DFT results

compound & symmetry & system & functional & remark & result \\
\hline
Hf1 O4 Sn1 & Cmmm & erbium dopant on a hafnium site & r²SCAN with HSE06 band edges & further charges may be stable & N_unpaired (excluding 4f, q = 0) 1; N_unpaired (excluding 4f, q = -1) 0.00 \\
Mg2 O8 Se3 & C2/c & T = 300 K & r2SCAN & - & third- to second-order force ratio F3/F2 in percent at classical thermal displacements 14; 100 × τ_4ph⁻¹/τ_total⁻¹ for heat-carrying modes 19; coherences' conductivity κC as a percentage of total lattice thermal conductivity 29 \\
In2 Mg2 Te5 & P-3m1 & T = 300 K & r²SCAN+rVV10 & - & upper cut-off frequency enclosing 50% of the integrated spectral thermal conductivity κ(ω) 33 cm^-1; upper cut-off frequency enclosing 90% of the integrated spectral thermal conductivity κ(ω) 66 cm^-1 \\
Al2 Zn1 & I4/mmm & - & r2SCAN & metallic, and in good metals electrons carry most of the heat & bulk/shear modulus ratio 2.52; longitudinal sound velocity 5.71 km/s; transverse wave speed cT 2.91 km/s; vm 3.26 km/s; Debye temperature 389 K; lower limit of lattice thermal conductivity 1.0 W m⁻¹ K⁻¹ \\